Simulation summary

Calculations on an Y interstitial in YPSe3S [P-1, No. 2] (in the growth that favours it most) with r²SCAN+rVV10 with HSE06 band edges (remark: further charges may be stable) yield a defect formation energy ΔHD,q (q = +3, EF = EV) of 0.04 eV, a defect formation energy ΔHD,q (q = +2, EF = EV) of 0.70 eV, a defect formation energy ΔHD,q (q = +1, EF = EV) of 1.36 eV and a defect formation energy ΔHD,q (q = 0, EF = EV) of 3.17 eV.
With r²SCAN with HSE06 band edges, we obtain for a missing P atom in HgGa4P4Se [R3m, No. 160] (site 3a at 0 0 0.05, in the growth that favours it most) (remark: further charges may be stable) a defect formation energy ΔHD,q (q = +1, EF = EV) of 1.99 eV, a defect formation energy ΔHD,q (q = 0, EF = EV) of 2.41 eV, a defect formation energy ΔHD,q (q = -1, EF = EV) of 3.40 eV, a defect formation energy ΔHD,q (q = -2, EF = EV) of 4.85 eV and a defect formation energy ΔHD,q (q = -3, EF = EV) of 6.35 eV.
Calculations on interstitial Se in chalcopyrite CuInSe2 [I-42d] (in the growth that favours it most) with r²SCAN with HSE06 band edges yield a defect formation energy ΔHD,q (q = 0, EF = EV) of 1.88 eV and a defect formation energy ΔHD,q (q = -1, EF = EV) of 3.51 eV.
Calculations on Li incorporated on the Ca sublattice in CaB5O8(OH)·H2O [P21/c, No. 14] (in the growth that favours it most) with r²SCAN+rVV10 with HSE06 band edges (remark: further charges may be stable) yield a defect formation energy ΔHD,q (q = +1, EF = EV) of 2.19 eV, a defect formation energy ΔHD,q (q = 0, EF = EV) of 1.64 eV and a defect formation energy ΔHD,q (q = -1, EF = EV) of 3.63 eV.